First-principles data

Calculations on Mn5V2O8(OH)4 (C2/m) with HSE06 hybrid DFT yield a max. abs. magnetic moment per Mn atom (within atomic spheres) of 4.24 μB.